Ni2RuY3 in P4/mmm by DFT-PBEsol → cell volume V 112.0 Å³, number of formula units Z 1
La2CN2O2 in P-3m1 by TM → unit cell volume (Z = 1) 115.4 Å³
wurtzite CuI in P63mc by r2SCAN+rVV10 → unit cell volume (Z = 2) 106.9 Å³
Fe4MgRh5 in P4/mmm by DFT-r2SCAN → unit cell volume 137.0 Å³, number of atoms in the cell 10
Al7Pt4Sn in P-43m by r2SCAN-L → conventional cell volume 214.4 Å³, number of atoms in the cell 12
N2OTi6 in P-31m by SevenNet-0 (machine-learned potential) → volume of the unit cell 110.3 Å³, number of atoms in the cell 9
Al5Cr in P6_322 by DFT (LDA) → unit cell volume (Z = 2) 168.5 Å³
AgBa2ClO2 in R-3m by r2SCAN+rVV10 → unit cell volume (hexagonal axes, 54 atoms) 1382 Å³
BiF8Ga in C2/m by r2SCAN+rVV10 → conventional cell volume 600.4 Å³, number of formula units Z 4, volume per atom 15.01 Å³
Mo2N3Ni in P6_3/mmc by DFT-r2SCAN → unit cell volume 115.8 Å³, number of formula units Z 2
Al4SiC4 in I-42m by DFT-r2SCAN → unit cell volume (Z = 2) 207.2 Å³, volume per atom 11.51 Å³
Cr2CoB2 in Cmmm by DFT-r2SCAN → cell volume V (10 atoms) 90.50 Å³
Rb2Zn2O3 in C2/m by DFT-r2SCAN → unit-cell volume 229.5 Å³, number of formula units Z 2, volume per atom 16.39 Å³
AsCdNa in P4/nmm by DFT-PBE → unit-cell volume 145.8 Å³, number of formula units Z 2, volume per atom 24.30 Å³
CaCrF5 in C2/c by r2SCAN+U → unit cell volume 395.9 Å³, number of formula units Z 4, volume per atom 14.14 Å³
Fe13Ga3 in Pm-3m by DFT-r2SCAN → cell volume (16 atoms) 192.6 Å³
Al2Co3Ti in Cmmm by DFT-r2SCAN → unit cell volume 289.0 Å³, number of formula units Z 4
Ge2HfO5Zn in P3m1 by r2SCAN+rVV10 → volume of the unit cell 132.9 Å³, number of atoms in the cell 9
NiGe6 in R-3m by DFT-r2SCAN → unit cell volume (hexagonal axes) 406.6 Å³, number of atoms in the cell 21, volume per atom 19.36 Å³
InNi6W in P4/mmm by DFT (LDA) → unit cell volume (8 atoms) 93.23 Å³
AlIn2GaO6 in P-6m2 by DFT-PBE → volume of the unit cell (10 atoms) 116.1 Å³
H6KMnNa in P4/nmm by PET-OMat-S (machine-learned potential) → unit cell volume (Z = 2) 236.4 Å³, volume per atom 13.13 Å³
orthorhombic B2Os by DFT-r2SCAN → volume of the unit cell 54.90 Å³, number of atoms in the cell 6
CoFeNi2 in Cm by LAK → unit-cell volume 93.24 Å³, number of formula units Z 2